[SevenNet-l3i5 (machine-learned potential)] scandium gallium nitride (ScGaN2) (P3m1): unit cell volume = 105.8 Å³, number of formula units Z = 2